HfZrTiPtS$_{8}$ in P2/m was studied in SCAN, where its CBM effective mass equals 0.63 m_e.
Within PBEsol+D3(BJ), Sn3S4Se2 in C2/m (remark: doubtful) is found to have a CBM effective mass of 0.38 m_e.
CuCo$_{3}$(PO$_{4}$)$_{4}$ in Pm was studied in r²SCAN+U, where its CBM effective mass equals 1.60 m_e.
Within r2SCAN, MgCdNp$_{2}$O$_{8}$ in Cmmm is found to have a CBM effective mass of 3.90 m_e.
Pb$_{2}$F$_{2}$ClBr in P4mm was studied in WC, where its CBM effective mass equals 0.42 m_e.
Within rVV10, GeSeSO$_{8}$ in Cm is found to have a CBM effective mass of 0.65 m_e.
Within r²SCAN+D3(BJ), ZrPt$_{2}$Se$_{6}$ in C2/m (biaxial ε$_{∥}$ = +2.4%, (001) plane) is found to have a CBM effective mass of 0.68 m_e.
LaCeBeN$_{3}$ in P2$_{1}$/m was studied in r2SCAN, where its CBM effective mass equals 0.95 m_e.
ZnTiN2 in P3m1 was studied in r2SCAN, where its CBM effective mass equals 1.73 m_e.
Within r2SCAN, Li$_{2}$HoIO$_{6}$ in R$\bar{3}$ is found to have a CBM effective mass of 0.99 m_e.
Within LDA, KClF2 in R-3m is found to have a CBM effective mass of 1.24 m_e.
Mg$_{3}$ZnPb$_{2}$S$_{4}$Se$_{2}$ in P1 (biaxial ε$_{∥}$ = +0.75%, (001) plane) was studied in PBEsol, where its CBM effective mass equals 0.59 m_e.
LiRhSe$_{2}$ in R$\bar{3}$m was studied in r2SCAN (remark: doubtful), where its CBM effective mass equals 0.64 m_e.
Within r²SCAN+rVV10, PdSeBr in C2/m (cell parameters taken from PdSBr) is found to have a CBM effective mass of 0.40 m_e.
HgZr$_{2}$Br$_{4}$ in C2/m was studied in r²SCAN+rVV10, where its CBM effective mass equals 0.90 m_e.
Sb$_{8}$Se$_{5}$STe$_{6}$ in Cm (uniaxial [100] strain of +3%, laterally clamped) was studied in rev-vdW-DF2, where its CBM effective mass equals 0.15 m_e.
Within PBEsol, Mg$_{3}$LuAl$_{2}$N$_{3}$O$_{3}$ in C2/m is found to have a CBM effective mass of 0.27 m_e.
Li$_{2}$PbCrO$_{4}$ in I$\bar{4}$2m was studied in SCAN, where its CBM effective mass equals 1.01 m_e.
Ti4BCl6 in P-421m was studied in r²SCAN+U, where its CBM effective mass equals 4.10 m_e.
AgZnTaO$_{4}$ in I$\bar{4}$ was studied in PBEsol, where its CBM effective mass equals 0.51 m_e.
Cd$_{3}$Zn$_{5}$Te$_{8}$ in R3m was studied in MS-PBEl, where its CBM effective mass equals 0.08 m_e.
KBaSb in F-43m was studied in r²SCAN+D4 (remark: doubtful), where its CBM effective mass equals 0.25 m_e.
Within mTASK, Sc$_{2}$In$_{2}$GaN$_{5}$ in R3m (remark: doubtful) is found to have a CBM effective mass of 0.22 m_e.
Within vdW-DF-cx, CsAlSeS in Ama2 is found to have a CBM effective mass of 0.35 m_e.